{"formula": "Ga3Mg4Zn", "sg": "#123", "xc": "r2SCAN meta-GGA", "average Mg Bader charge [e]": 1.55, "average Zn Bader charge [e]": -1.34, "average Ga Bader charge [e]": -1.62}
{"formula": "Au4Sn4Zr3", "sg": "#121", "xc": "r2SCAN meta-GGA", "average Zr Bader charge [e]": 1.71, "average Au Bader charge [e]": -1.47, "average Sn Bader charge [e]": 0.19}
{"formula": "F4LiTl3", "sg": "#31", "xc": "r2SCAN meta-GGA", "average Li Bader charge [e]": 0.91, "average Tl Bader charge [e]": 0.80, "average F Bader charge [e]": -0.83}
{"formula": "O4Pb2Pt", "sg": "#55", "xc": "r2SCAN meta-GGA", "average Pb Bader charge [e]": 1.29, "average Pt Bader charge [e]": 1.60, "average O Bader charge [e]": -1.05}
{"formula": "Sc12C5S", "sg": "C2/m", "xc": "r2SCAN meta-GGA", "average Sc Bader charge [e]": 1.14, "average C Bader charge [e]": -2.40, "average S Bader charge [e]": -1.72}
{"formula": "As2BaPt2", "sg": "#11", "xc": "r2SCAN meta-GGA", "average Ba Bader charge [e]": 1.32, "average Pt Bader charge [e]": -0.61, "average As Bader charge [e]": -0.05}
{"formula": "FeLaMnO6Sr", "sg": "#51", "xc": "r2SCAN+U", "average Sr Bader charge [e]": 1.62, "average La Bader charge [e]": 2.16, "average Mn Bader charge [e]": 1.99, "average Fe Bader charge [e]": 1.91, "average O Bader charge [e]": -1.28}
{"formula": "CoHf4Si", "sg": "#97", "xc": "r2SCAN meta-GGA", "average Hf Bader charge [e]": 0.84, "average Co Bader charge [e]": -1.48, "average Si Bader charge [e]": -1.89}
{"formula": "Al2Au2Sn", "sg": "#139", "xc": "r2SCAN meta-GGA", "average Au Bader charge [e]": -2.12, "average Al Bader charge [e]": 1.87, "average Sn Bader charge [e]": 0.51}
{"formula": "CrGa3Pd12", "sg": "#123", "xc": "r2SCAN meta-GGA", "average Cr Bader charge [e]": 1.05, "average Pd Bader charge [e]": -0.26, "average Ga Bader charge [e]": 0.69}
{"formula": "Hf6PdSe2", "sg": "#189", "xc": "r2SCAN meta-GGA", "average Hf Bader charge [e]": 0.90, "average Pd Bader charge [e]": -2.09, "average Se Bader charge [e]": -1.65}
{"formula": "H4I3InN", "sg": "#25", "xc": "r2SCAN+rVV10", "average N Bader charge [e]": -1.13, "average H Bader charge [e]": 0.49, "average In Bader charge [e]": 0.91, "average I Bader charge [e]": -0.58}